Calculated properties

With DFT (r2SCAN), we obtain for Al2Cu3Hf2Rh (space group No. 156) a cell volume V (8 atoms) of 123.1 Å³ and a volume per atom of 15.39 Å³.

Calculations on Cs2HgCdBr6 (space group P21/c) with r²SCAN+rVV10 yield a unit cell volume of 676.2 Å³ and a number of atoms in the cell of 20.

Calculations on AlCuTiZn (space group No. 47) with DFT (r2SCAN) yield a unit cell volume (4 atoms) of 56.92 Å³.

Calculations on Os2Si (space group No. 225) with DFT (r2SCAN) yield a cell volume of 177.7 Å³ and a number of formula units Z of 4.

Calculations on C17H9F4N (space group No. 2) with r²SCAN+rVV10 yield a unit-cell volume (62 atoms) of 603.3 Å³ and a volume per atom of 9.730 Å³.

With PET-OMat-S (machine-learned potential), we obtain for B2 RhY a volume of the unit cell (2 atoms) of 40.42 Å³ and a volume per atom of 20.21 Å³.

Calculations on PSb2Te4 (space group No. 166) with rVV10 yield a conventional cell volume (hexagonal axes, 21 atoms) of 654.5 Å³ and a volume per atom of 31.17 Å³.

Calculations on CuRu2Ti (space group No. 123) with SevenNet-l3i5 (machine-learned potential) yield a unit cell volume (Z = 1) of 56.24 Å³.

With DFT (r2SCAN), we obtain for YWC2 (space group Pnma) a cell volume of 208.3 Å³ and a number of formula units Z of 4.

With DFT (r2SCAN), we obtain for MgNi2Sb (space group Fm-3m) a volume of the conventional unit cell of 228.2 Å³ and a number of formula units Z of 4.

Calculations on CoIrRuTa (space group No. 47) with PET-OMat-S (machine-learned potential) yield a unit-cell volume of 56.15 Å³ and a number of atoms in the cell of 4.

Calculations on ordered Sc0.5Al0.5N (space group No. 129) with DFT (LDA) yield a unit-cell volume of 76.88 Å³ and a number of atoms in the cell of 8.